Computed values

Formula	Space group	Case	Method	Remark	Result
Sn2GeBr6	P-3m1	-	r2SCAN+rVV10	-	hull distance 51 meV/atom; cohesive energy 2.90 eV per atom; ρ_calc 4.52 g/cm³; formation enthalpy with spin-orbit coupling -0.682 eV per atom
Na2ZnS2	P21/c	-	r2SCAN meta-GGA	-	DOS effective mass md* of the conduction band 0.27 m_0; 300 K effective density of conduction-band states NC 3.6e+18 per cm³; energy difference between the first and second conduction bands 1.09 eV; hole effective mass 1.7 m_0; mh* (DOS) 1.9 m_0; valence-band effective DOS at 300 K 6.8e+19 per cm³
tetragonal TaGeBi	P4/nmm	on the lattice of TaGeSb	DFT (PBEsol)	-	average DOS within approximately ±0.2 eV of the Fermi level 0.293 states/eV per atom
stannite Ag₂CdSnSe₄	-	CB electrons	HSE06 with spin–orbit coupling	-	S (900 K, doping 1e+18 cm⁻³) -322 μV/K; S (900 K, doping 1e+19 cm⁻³) -173 μV/K; S (900 K, doping 1e+20 cm⁻³) -67 μV/K
monoclinic VIr₂Al₈	C2/m	-	r2SCAN meta-GGA	-	ρ_calc 6.86 g/cm³; cohesive energy 4.84 eV per atom; density of states at the Fermi energy 0.238 per eV per atom
tetragonal ordered Mg₀.₇₅Zn₀.₂₅O	I-42m	-	DFT (PBEsol)	-	formation enthalpy -2.38 eV per atom
Ge/AlP0.75Sb0.25 on AlP0.75Sb0.25(110)	-	-	HSE06 with spin–orbit coupling	this method failed a lab check: barrier for electrons	electron barrier from Ge into AlP₀.₇₅Sb₀.₂₅ -0.222 eV
2D heterostructure WS₂/Bi₂Te₃	-	-	r2SCAN+rVV10	-	adhesion energy 15.2 meV/Å²; interface spacing 3.54 Å; interface dipole Δ 0.0256 eV
tetragonal PmSmO₂Cl₂	P4mm	-	r2SCAN meta-GGA	-	cell volume per atom 18.0 Å³ per atom
hexagonal FeCo₃Ni₃	P6₃/m	-	rVV10	-	average DOS within approximately ±0.4 eV of the Fermi level 0.806 states/eV per atom; spin polarization near the Fermi level -43.13 %; maximum spin magnetic moment on a single atom 2.601 Bohr magnetons
monoclinic Na₂ErBiS₄	P2/m	-	r2SCAN meta-GGA	-	splitting of the top two valence bands 0.60 eV
monoclinic C₈H₁₆FeN₄Na₂O₄S₂	P2₁/c	-	r2SCAN+rVV10	-	electric field gradient Vzz at Fe 12.0 ×10²¹ V/m²; EFG asymmetry (Fe) 0.12; electric field gradient Vzz at S -12.3 ×10²¹ V/m²; EFG asymmetry (S) 0.55; S quadrupolar coupling magnitude 20.6 MHz; highest ν_NQR(S) 10.8 MHz
rhombohedral Zn₃Ge₂Te₅	R3m	-	r2SCAN with independent particles and HSE06's gap	-	polarization-dependent absorption edge shift 0.09 eV; IPA optical dielectric constant 14.00; theoretical maximum solar cell efficiency for a film 30 nm thick 22.6 %; α at λ = 589 nm 27.03 per μm
rhombohedral Cu₂(SO₄)₃	R-3	-	r2SCAN meta-GGA	-	me* (∥ ab) 5.9 m_0; c-axis electron effective mass 18 m_0
tetragonal ordered AgIn₀.₅Al₀.₅Te₂	I-4	CB electrons	HSE06 with spin–orbit coupling	-	S (600 K, doping 1e+18 cm⁻³) -323 μV/K; S (600 K, doping 1e+19 cm⁻³) -151 μV/K; S (600 K, doping 1e+20 cm⁻³) -85 μV/K
hexagonal Ca₂Mg₆Zn₃	P-62m	-	r2SCAN meta-GGA	-	unscreened Drude plasma energy 5.20 eV; lowest principal unscreened plasma frequency 4.41 eV; first (lowest) plasmon energy 10.69 eV; −ε′/ε″ (633 nm) 2.6; solar energy absorption of an opaque layer 19 %; luminous transmittance of a 10 nm thick film 43 %
monoclinic Mn₂PdZn₉	C2/m	-	r2SCAN meta-GGA	-	number of 3d electrons per manganese atom in filled states 5.8; normalized first moment of the occupied Mn 3d projected density of states about EF -3.02 eV; number of 4d electrons per palladium atom in filled states 9.6; normalized first moment of the occupied Pd 4d projected density of states about EF -3.52 eV; number of 3d electrons per zinc atom in filled states 10; normalized first moment of the occupied Zn 3d projected density of states about EF -7.78 eV
cubic Rb₃SbBr₆	Fm-3m	-	r2SCAN meta-GGA	-	formation enthalpy -1.54 eV per atom
orthorhombic MgGeSi	Cmcm	-	r2SCAN, with independent particles	-	film extinction coefficient at 365 nm 3.75; 365 nm refractive index (RI) of the film 1.88
monoclinic Sc₄V₂Sn₃C₃	C2/c	-	r2SCAN meta-GGA	-	nearest-neighbour bond length d(V–C) 2.04 Å; nearest-neighbour bond length d(Sc–C) 2.26 Å; Sn–Sn nearest-neighbor distance 3.01 Å
orthorhombic Tl₂MgBrCl₃	Immm	-	r2SCAN+rVV10	-	electric field gradient Vzz at Br 9.87 ×10²¹ V/m²; EFG asymmetry (Br) 0.25; Br quadrupolar coupling magnitude 73.7 MHz; highest ν_NQR(Br) 37.2 MHz
Ca4Cu3Zn2P5	P63/mmc	-	HSE06 hybrid DFT	-	calculated energy gap 0.59 eV
triclinic Ag₃Cu₃P₂S₈	P1	-	r2SCAN meta-GGA	signs depend on the cell's orientation	lattice contribution to the linear electro-optic coefficient r11 -0.79 pm/V; lattice contribution to the linear electro-optic coefficient r21 0.93 pm/V; lattice contribution to the linear electro-optic coefficient r62 0.64 pm/V; lattice contribution to the linear electro-optic coefficient r31 0.69 pm/V; lattice contribution to the linear electro-optic coefficient r53 0.61 pm/V; lattice contribution to the linear electro-optic coefficient r51 -0.02 pm/V
triclinic Y₆CrSi₂S₁₄	P1	-	r2SCAN meta-GGA	-	1D u_rms(Y) at 0 K 0.041 Å; 1D u_rms(Cr) at 0 K 0.048 Å; 1D u_rms(Si) at 0 K 0.047 Å; 1D u_rms(S) at 0 K 0.051 Å